r2SCAN+rVV10 predicts that Se8 Ta2 Te1 (space group #97) has an E above hull of 16 meV per atom, a cohesive energy E$_c$ of 4.25 eV/atom, a DOS at E$_F$ of 0.08 per eV per atom, an unenhanced Sommerfeld coefficient γ of 2.2 mJ/(mol K²), a density of 6.47 g/cc and a formation enthalpy with spin-orbit coupling of -0.537 eV/atom. PBEsol+DMFT predicts that Hf1 Mo4 Ta3 (space group #123) has an electronic specific heat coefficient of 19.560 mJ/(mol K²). r2SCAN gives Ir1 Pd1 V2 (space group #123) an E above hull of 109 meV per atom, a cohesive energy E$_c$ of 5.52 eV/atom, a DOS at E$_F$ of 0.85 per eV per atom, an unenhanced Sommerfeld coefficient γ of 7.96 mJ/(mol K²), a density of 12.04 g/cc and a formation enthalpy with spin-orbit coupling of -0.378 eV/atom. r2SCAN+rVV10 gives Cd4 S1 Se3 (space group #31) a phonon entropy S$_{ph}$(50 K) of 65.6 J/(mol K), a phonon entropy S$_{ph}$(100 K) of 144.0 J/(mol K), a phonon entropy S$_{ph}$(200 K) of 257.6 J/(mol K), a phonon entropy S$_{ph}$(298 K) of 332.0 J/(mol K), a phonon entropy S$_{ph}$(600 K) of 468.0 J/(mol K) and a phonon entropy S$_{ph}$(1000 K) of 568.8 J/(mol K). r2SCAN predicts that Al1 Fe4 Pt5 (space group #123) has an E above hull of 11 meV per atom, a cohesive energy E$_c$ of 5.55 eV/atom, a DOS at E$_F$ of 0.50 per eV per atom, an unenhanced Sommerfeld coefficient γ of 11.7 mJ/(mol K²), a density of 14.55 g/cc and a formation enthalpy with spin-orbit coupling of -0.465 eV/atom. r2SCAN+rVV10 predicts that a-As$_{23}$Ge$_{37}$Se$_{40}$ (remark: a learned potential made the glass) has a vibrational entropy (300 K) of 4.64 k_B per atom and a vibrational zero-point energy of 28.1 meV per atom. r2SCAN gives Ag1 Y3 Zn1 (space group #63) an E above hull of 26 meV per atom, a cohesive energy E$_c$ of 3.61 eV/atom, a DOS at E$_F$ of 0.74 per eV per atom, an unenhanced Sommerfeld coefficient γ of 8.65 mJ/(mol K²) and a density of 5.75 g/cc. r2SCAN gives Ag2 Hf3 (space group #139) an E above hull of 74 meV per atom, a cohesive energy E$_c$ of 5.00 eV/atom, a DOS at E$_F$ of 0.90 per eV per atom, an unenhanced Sommerfeld coefficient γ of 10.60 mJ/(mol K²), a density of 12.53 g/cc and a formation enthalpy with spin-orbit coupling of -0.034 eV/atom. r2SCAN gives Co8 Ga3 Mn5 (space group #166) an E above hull of 14 meV per atom, a cohesive energy E$_c$ of 4.11 eV/atom, a DOS at E$_F$ of 0.42 per eV per atom, an unenhanced Sommerfeld coefficient γ of 15.7 mJ/(mol K²) and a density of 8.47 g/cc. r2SCAN predicts that Bi2 Ti3 (space group #166) has an E above hull of 20 meV per atom, a cohesive energy E$_c$ of 3.96 eV/atom, a DOS at E$_F$ of 0.52 per eV per atom, an unenhanced Sommerfeld coefficient γ of 6.15 mJ/(mol K²), a density of 8.65 g/cc and a formation enthalpy with spin-orbit coupling of -0.199 eV/atom. PBEsol+DMFT predicts that Ni1 Se1 Te1 (space group #198) has an electronic specific heat coefficient of 5.625 mJ/(mol K²). r2SCAN, harmonic, at constant volume gives Hf2Sn (space group P63/mmc) a C$_v$ (r2SCAN, harmonic, T = 298 K) of 72.6 J/(mol K). r2SCAN gives Ga1 Ni3 (space group #139) an E above hull of 31 meV per atom, a cohesive energy E$_c$ of 4.45 eV/atom, a DOS at E$_F$ of 1.34 per eV per atom, an unenhanced Sommerfeld coefficient γ of 12.68 mJ/(mol K²) and a density of 9.21 g/cc. In experiments on Ga1 Ni3 (Cu3Au type, Pm-3m), the Sommerfeld coefficient is 24 mJ/(mol K²). PET-OMat, harmonic, at constant volume, on a structure that the potential relaxed and DFT didn't gives NiSi2O5 (space group Pbcn) a lattice specific heat C$_v$ at 298 K (harmonic phonons, ML potential) of 129.6 J/(mol K). r2SCAN gives Ni4 Sm1 Sn2 (space group #140) (remark: 4f levels left out) an E above hull of 0.0 meV per atom, a DOS at E$_F$ of 0.58 per eV per atom, an unenhanced Sommerfeld coefficient γ of 9.66 mJ/(mol K²), a density of 9.10 g/cc and a formation enthalpy with spin-orbit coupling of -0.393 eV/atom. r2SCAN predicts that RhIrSi (space group F-43m) has an E above hull of 30 meV per atom, a cohesive energy E$_c$ of 6.39 eV/atom, a DOS at E$_F$ of 0.75 per eV per atom, an unenhanced Sommerfeld coefficient γ of 5.31 mJ/(mol K²), a density of 12.28 g/cc and a formation enthalpy with spin-orbit coupling of -0.628 eV/atom. r2SCAN gives AgZn (space group Cmcm) an E above hull of 13 meV per atom, a cohesive energy E$_c$ of 2.21 eV/atom, a DOS at E$_F$ of 0.24 per eV per atom, an unenhanced Sommerfeld coefficient γ of 1.14 mJ/(mol K²) and a density of 9.21 g/cc. PBEsol+DMFT at 600 K with a fixed double counting, paramagnetic gives tetragonal Mn2B (space group I4/mcm) a DMFT-calculated electronic gap of the paramagnet of 0.0 eV, a mass renormalisation factor within DMFT of 1.75, a γ per formula unit (DMFT) of 10.3 mJ/(mol K²), a largest equal-time local moment along one axis in DMFT of 2.10 μB and a long-lived local magnetic moment (DMFT) of 0.61 μB. Experimentally, Mn2B (phase not stated) has a band gap of 0 eV (a metal, no gap) and a Sommerfeld coefficient of 13.761 mJ/(mol K²). PBEsol+DMFT gives a (100)-oriented surface of Co2 Ir1 Rh1 (space group #119) (5.4 Å film) an electronic specific heat coefficient of 46.68 mJ/(mol K²). PBEsol+DMFT predicts that Ti2PSe2 (space group R-3m) has an electronic specific heat coefficient of 5.700 mJ/(mol K²). harmonic phonons in HSE06 (as a correction to r2SCAN's) gives Cu2 Ge1 S3 Te1 Zn1 (space group #8) a vibrational contribution to the entropy at T = 298 K at the HSE06 level of 264.8 J/(mol K), an isochoric phonon heat capacity at 298 K (harmonic, HSE06 hybrid functional) of 184.0 J/(mol K), an upper edge divided by lower edge of the lowest-frequency gap in the HSE06 phonon spectrum (set to 1 without a gap) of 1.21, a highest Γ-point phonon frequency without LO-TO splitting (HSE06) of 370 cm^-1, a largest imaginary phonon frequency (HSE06, given as negative, 0 if none) of 0 cm^-1 and a wavenumber of the lowest-lying q = 0 optical phonon at the HSE06 level (negative for an unstable mode) of 72 cm^-1. r2SCAN gives Au5 Ba1 In1 (space group #166) an E above hull of 9 meV per atom, a cohesive energy E$_c$ of 3.56 eV/atom, a DOS at E$_F$ of 0.28 per eV per atom, an unenhanced Sommerfeld coefficient γ of 4.62 mJ/(mol K²), a density of 13.34 g/cc and a formation enthalpy with spin-orbit coupling of -0.476 eV/atom. PBEsol+DMFT predicts that Ba3CuAg2O6 (space group C2/m) has an electronic specific heat coefficient of 6.84 mJ/(mol K²). PBEsol+DMFT predicts that Co1 Mn2 N1 (space group #187) (on the lattice of Mn2IrN) has an electronic specific heat coefficient of 43.96 mJ/(mol K²).